At the r2SCAN+rVV10 level, PdVTe4 (Cm) shows an E_hull of 93 meV/atom, a cohesion energy of 3.59 eV/atom, an electronic DOS g(EF) of 0.41 per eV per atom, an unrenormalized Sommerfeld coefficient γ0 of 5.76 mJ/(mol K²), a calculated density of 7.20 g/cm3 and an E_form (SOC) of -0.353 eV/atom.

At the DFT-r2SCAN level, CuZnS2 (P-4m2) shows an E_hull of 64 meV/atom, a cohesion energy of 3.39 eV/atom, an electronic DOS g(EF) of 0.68 per eV per atom, an unrenormalized Sommerfeld coefficient γ0 of 6.44 mJ/(mol K²) and a calculated density of 4.36 g/cm3.

At the r2SCAN+rVV10 level, ZnAl2Te2Se2 (C2, no. 5) shows an isochoric heat capacity CV at T = 50 K of 60.2 J/(mol K), an isochoric heat capacity CV at T = 100 K of 107.8 J/(mol K), an isochoric heat capacity CV at T = 200 K of 148.4 J/(mol K), an isochoric heat capacity CV at T = 298 K of 161.0 J/(mol K), an isochoric heat capacity CV at T = 600 K of 170.8 J/(mol K) and an isochoric heat capacity CV at T = 1000 K of 173.6 J/(mol K).

At the DFT-r2SCAN level, Sr2InSbO6 (P21/c, no. 14) shows an isochoric heat capacity CV at T = 50 K of 37 J/(mol K), an isochoric heat capacity CV at T = 100 K of 97 J/(mol K), an isochoric heat capacity CV at T = 200 K of 168 J/(mol K), an isochoric heat capacity CV at T = 298 K of 201 J/(mol K), an isochoric heat capacity CV at T = 600 K of 235 J/(mol K) and an isochoric heat capacity CV at T = 1000 K of 244 J/(mol K).

According to DFT-r2SCAN, LaRhPdP2 (P4/nmm) has an E_hull of 102 meV/atom, a cohesion energy of 5.15 eV/atom, an electronic DOS g(EF) of 0.29 per eV per atom, an unrenormalized Sommerfeld coefficient γ0 of 3.40 mJ/(mol K²) and a calculated density of 7.78 g/cm3.

At the DFT-r2SCAN level, Eu4Ge4O11 (Cmm2, no. 35) shows an E_hull of 149 meV/atom, a cohesion energy of 5.27 eV/atom, an electronic DOS g(EF) of 0.97 per eV per atom, an unrenormalized Sommerfeld coefficient γ0 of 43.5 mJ/(mol K²) and a calculated density of 7.77 g/cm3.

At the r2SCAN+rVV10 level, Rb4CdCl6 (R-3c, no. 167) shows an isochoric heat capacity CV at T = 50 K of 133 J/(mol K), an isochoric heat capacity CV at T = 100 K of 217 J/(mol K), an isochoric heat capacity CV at T = 200 K of 257 J/(mol K), an isochoric heat capacity CV at T = 298 K of 266 J/(mol K), an isochoric heat capacity CV at T = 600 K of 273 J/(mol K) and an isochoric heat capacity CV at T = 1000 K of 274 J/(mol K).

At the PBEsol+DMFT level, Ru3Ge2 (P-3m1, no. 164) shows a linear specific heat coefficient γ of 18.830 mJ/(mol K²).

According to DFT-r2SCAN, LaPdIn2 (Cmcm, no. 63) has an E_hull of 4 meV/atom, a cohesion energy of 3.98 eV/atom, an electronic DOS g(EF) of 0.77 per eV per atom, an unrenormalized Sommerfeld coefficient γ0 of 7.28 mJ/(mol K²) and a calculated density of 8.26 g/cm3.

At the PBEsol+DMFT level, Ba2IrRhSb2F2 (P-4m2, no. 115) shows a linear specific heat coefficient γ of 11.112 mJ/(mol K²).

At the DFT-r2SCAN level, RbBa4F10 (I4/mmm) shows an E_hull of 56 meV/atom, a cohesion energy of 4.88 eV/atom, an electronic DOS g(EF) of 0.33 per eV per atom, an unrenormalized Sommerfeld coefficient γ0 of 11.7 mJ/(mol K²) and a calculated density of 4.46 g/cm3.

At the PBEsol+DMFT level, V5Se4 (I4/m, no. 87) shows a linear specific heat coefficient γ of 24.687 mJ/(mol K²).